{"compound": "LaBi3S6", "space_group": "P21/m", "method": "r²SCAN+rVV10", "enthalpy of formation [eV atom⁻¹]": -0.98}
{"compound": "monoclinic yttrium tantalate (YTaO4)", "space_group": "#14", "system": "hole carriers", "method": "HSE06+SOC", "thermopower at 900 K for a doping level of 1e+18 cm⁻³ [uV/K]": 868, "thermopower at 900 K for a doping level of 1e+19 cm⁻³ [uV/K]": 670, "thermopower at 900 K for a doping level of 1e+20 cm⁻³ [uV/K]": 472, "thermopower at 900 K for a doping level of 1e+21 cm⁻³ [uV/K]": 276}
{"compound": "monoclinic Ga7La3Ni4", "space_group": "#12", "method": "r2SCAN", "partial DOS of La 5d states at E_F per eV and La atom": 0.69, "partial DOS of La 4f states at E_F per eV and La atom": 0.086, "partial DOS of Ni 3d states at E_F per eV and Ni atom": 0.45, "partial DOS of Ga 4s states at E_F per eV and Ga atom": 0.049, "partial DOS of Ga 4p states at E_F per eV and Ga atom": 0.41}
{"compound": "double perovskite O6Sr2UZn", "system": "(10-1) face", "method": "r2SCAN", "γ_surf [J/m²]": 0.88}
{"compound": "GdNi4B", "space_group": "P6/mmm", "method": "r2SCAN", "color coordinate L*": 82, "CIE 1976 a* coordinate": -1, "colour coordinate b*": 3, "colour coordinate C* (CIELAB)": 3}
{"compound": "C8H16Cl3N4S2Sb", "space_group": "P-1", "method": "r²SCAN+rVV10", "Cl 3p orbital occupancy per atom": 5.6, "centroid of the occupied Cl 3p PDOS (E_VBM = 0) [eV]": -1.88}
{"compound": "orthorhombic SrBi2Ta2O9(100)/NaCl-type NaH(100)", "method": "r²SCAN+rVV10 with HSE06 band edges", "E_v(film) - E_v(substrate) [eV]": -0.81, "E_c(film) - E_c(substrate) [eV]": -1.97}
{"compound": "monoclinic Ag3Br2F6P", "space_group": "#12", "method": "r2SCAN", "V/N [A^3/atom]": 17.4}
{"compound": "rhombohedral CdLi4N2", "space_group": "#166", "method": "PBEsol", "remark": "without LO-TO splitting", "highest-frequency Γ mode without LO–TO splitting [cm⁻¹]": 628}
{"compound": "orthorhombic B3RhW3", "space_group": "#63", "method": "r2SCAN", "V_zz at the Rh nucleus [×10²¹ V/m²]": -1.67, "Rh-site field-gradient asymmetry parameter": 0.86}
{"compound": "trigonal As2Cd2Sr", "space_group": "#164", "system": "(10-12) face, As-terminated, with Cd beneath, from the bulk band edges", "method": "HSE06", "surface ionization potential (IP) [eV]": 4.50}
{"compound": "monoclinic FrH2", "space_group": "#12", "method": "r²SCAN+rVV10", "average QTAIM atomic volume of Fr [Å3]": 45.7, "average QTAIM atomic volume of H [Å3]": 14.2}
{"compound": "rhombohedral GaO6ScZn3", "space_group": "#160", "method": "r2SCAN", "remark": "signs depend on the cell's orientation", "second harmonic generation (SHG) coefficient d31 [pm/V]": 1.79, "second harmonic generation (SHG) coefficient d33 [pm/V]": 0.54, "second harmonic generation (SHG) coefficient d22 [pm/V]": 0.06}
{"compound": "tetragonal CrIr2Ni", "space_group": "#139", "method": "r2SCAN", "net spin moment [μB/atom]": 0.12}
{"compound": "cubic BiIn7", "space_group": "#225", "method": "r2SCAN", "mean Bader charge on indium atoms [e]": 0.04, "mean Bader charge on bismuth atoms [e]": -0.28}
{"compound": "orthorhombic CoRhSb2", "space_group": "#51", "method": "r2SCAN", "N(E_F) including spin-orbit coupling [per eV per atom]": 0.47}
{"compound": "β-gallium(III) oxide", "space_group": "#12", "system": "N_O–S_O", "method": "HSE06", "metastable transition level ε(4+/3+) measured from the VBM [eV]": 0.67, "metastable transition level ε(4+/3+) measured down from the CBM [eV]": 3.51, "metastable transition level ε(3+/2+) measured from the VBM [eV]": 1.51, "metastable transition level ε(3+/2+) measured down from the CBM [eV]": 2.67, "metastable transition level ε(2+/+) measured from the VBM [eV]": 1.04, "metastable transition level ε(2+/+) measured down from the CBM [eV]": 3.15}
{"compound": "monoclinic Al7GaN8", "space_group": "#8", "method": "r2SCAN", "index of refraction for b-polarized light": 2.067, "refractive index for light polarized along the a axis": 2.111}
{"compound": "monoclinic AlLa3Zn3", "space_group": "#12", "method": "r2SCAN", "elastic tensor component C46 [GPa]": 2.4}
{"compound": "triclinic F6HRbRu", "space_group": "#1", "method": "r²SCAN shifted to the HSE06 gap", "refractive index at 589 nm in a direction 33° from the b axis": 1.48, "index of refraction at 589 nm for light polarized 49° from the c-axis": 1.57, "589 nm refractive index along an indicatrix axis inclined at 51° to a": 1.60}
{"compound": "LaW17C18", "space_group": "R3m", "method": "PBEsol", "density of states within about 0.4 eV of the Fermi energy [states/eV per atom]": 0.285}
{"compound": "tetragonal AsNbO10WZr", "space_group": "#77", "system": "start: r²SCAN, carriers: holes", "method": "G0W0@r²SCAN", "remark": "or more", "G0W0 hole effective mass along the heaviest direction [m0]": 50}
{"compound": "wurtzite zinc telluride", "space_group": "#186", "system": "+1.5% biaxial strain in the (10-10) plane, other dimensions held", "method": "bond-order (force field)", "total energy per atom referenced to zero strain [meV atom⁻¹]": 4.816, "average in-plane stress (σ_xx + σ_yy)/2 (tensile > 0) [GPa]": 1.757}
{"compound": "Au2In2Bi", "space_group": "Cmc21", "method": "r2SCAN", "N(E_F) including spin-orbit coupling [per eV per atom]": 0.38}